* InLaMnS3 (Pnma, orthorhombic): r²SCAN Curie Weiss temperature -348 K
* Fe6B2P (Immm): r²SCAN volume 10 Å³/atom
* film of rhombohedral GeTe (11-20) on Nd2O3 (01-11): r2SCAN+rVV10 with HSE06 band edges (remark: 4f levels left out) valence offset (film less substrate) 2.59 eV, conduction offset (film less substrate) -1.98 eV
* O6Si2Ti (C2/c, monoclinic), Si-site P, under the most favorable growth conditions for the defect: r2SCAN with HSE06 band edges formation energy with Fermi level at valence band top (charge +1) -3.83 eV, formation energy with Fermi level at valence band top (charge 0) 0.39 eV